r2SCAN meta-GGA run on trigonal Hf3Sc2N4 [P-3m1] finished: superconducting gap variation over the Fermi surface (r2SCAN) = 71 %, intrinsic coherence length ξ_0 from r²SCAN = 321 nm, clean-limit London penetration depth (r2SCAN) = 79 nm, λ_ep⟨(ħω)²⟩ with the r²SCAN functional = 581 meV², logarithmic average phonon frequency ω_log in r2SCAN = 23.2 meV